{"formula": "tetragonal In2CaSb", "sg": "P4/mmm, No. 123", "xc": "r²SCAN+rVV10", "distance between the nearest calcium and antimony atoms [angstrom]": 3.22, "In–In nearest-neighbor distance [angstrom]": 3.22}
{"formula": "KLiBeF4", "sg": "P63", "xc": "r2SCAN", "distance between the nearest beryllium and fluorine atoms [angstrom]": 1.55, "distance between the nearest lithium and fluorine atoms [angstrom]": 1.82, "distance between the nearest potassium and fluorine atoms [angstrom]": 2.78}
{"formula": "monoclinic Nb4Mn2Bi4Sr4O23", "sg": "C2/m, No. 12", "xc": "r²SCAN+U", "distance between the nearest niobium and oxygen atoms [angstrom]": 1.87, "distance between the nearest manganese and oxygen atoms [angstrom]": 1.91, "distance between the nearest bismuth and oxygen atoms [angstrom]": 2.22, "distance between the nearest strontium and oxygen atoms [angstrom]": 2.50}
{"formula": "tetragonal InCo2Mg2", "sg": "P4/mbm, No. 127", "xc": "r2SCAN", "Co–Co nearest-neighbor distance [angstrom]": 2.20, "distance between the nearest cobalt and indium atoms [angstrom]": 2.54, "distance between the nearest magnesium and cobalt atoms [angstrom]": 2.78}
{"formula": "monoclinic ScFr3O3", "sg": "C2/m, No. 12", "xc": "r²SCAN+rVV10", "distance between the nearest scandium and oxygen atoms [angstrom]": 1.96, "distance between the nearest francium and oxygen atoms [angstrom]": 2.91}
{"formula": "ZrRh4Al5", "sg": "P4/mmm", "xc": "r2SCAN", "distance between the nearest rhodium and aluminum atoms [angstrom]": 2.57, "distance between the nearest zirconium and aluminum atoms [angstrom]": 2.98}
{"formula": "rhombohedral Pb2AgLiF6", "sg": "R-3, No. 148", "xc": "r2SCAN", "distance between the nearest lithium and fluorine atoms [angstrom]": 2.01, "distance between the nearest lead and fluorine atoms [angstrom]": 2.37, "distance between the nearest silver and fluorine atoms [angstrom]": 2.43}
{"formula": "Ag4SnSe5", "sg": "I4/m", "xc": "r2SCAN", "distance between the nearest silver and selenium atoms [angstrom]": 2.68, "distance between the nearest tin and selenium atoms [angstrom]": 2.68}
{"formula": "orthorhombic GaFe4V", "sg": "Cmmm, No. 65", "xc": "r2SCAN", "Fe–Fe nearest-neighbor distance [angstrom]": 2.44, "distance between the nearest vanadium and iron atoms [angstrom]": 2.53, "distance between the nearest iron and gallium atoms [angstrom]": 2.55}
{"formula": "cubic ordered Mg2Sn0.75Ge0.25", "sg": "Pm-3m, No. 221", "xc": "r2SCAN", "distance between the nearest magnesium and germanium atoms [angstrom]": 2.83, "distance between the nearest magnesium and tin atoms [angstrom]": 2.91}
{"formula": "cubic Pu3UP4", "sg": "Pm-3m, No. 221", "xc": "r2SCAN", "distance between the nearest plutonium and phosphorus atoms [angstrom]": 2.86, "distance between the nearest uranium and phosphorus atoms [angstrom]": 2.86}
{"formula": "tetragonal BiGaMg2", "sg": "P4/mmm, No. 123", "xc": "r2SCAN", "distance between the nearest magnesium and bismuth atoms [angstrom]": 3.14, "distance between the nearest magnesium and gallium atoms [angstrom]": 3.14}
{"formula": "monoclinic Ba2MnAs2O8", "sg": "P2_1/c, No. 14", "xc": "r²SCAN+U", "distance between the nearest arsenic and oxygen atoms [angstrom]": 1.67, "distance between the nearest manganese and oxygen atoms [angstrom]": 2.12, "distance between the nearest barium and oxygen atoms [angstrom]": 2.66}
{"formula": "orthorhombic Rh2Y6Ge", "sg": "Immm, No. 71", "xc": "r2SCAN", "Rh–Rh nearest-neighbor distance [angstrom]": 2.63, "distance between the nearest yttrium and rhodium atoms [angstrom]": 2.71, "distance between the nearest yttrium and germanium atoms [angstrom]": 3.05}
{"formula": "monoclinic PtCuLa2O6", "sg": "C2/m, No. 12", "xc": "r²SCAN+U", "distance between the nearest copper and oxygen atoms [angstrom]": 1.97, "distance between the nearest platinum and oxygen atoms [angstrom]": 2.02, "distance between the nearest lanthanum and oxygen atoms [angstrom]": 2.36}
{"formula": "Y2IrTe", "sg": "R3m", "xc": "r²SCAN+rVV10", "distance between the nearest yttrium and iridium atoms [angstrom]": 2.79, "distance between the nearest yttrium and tellurium atoms [angstrom]": 3.16}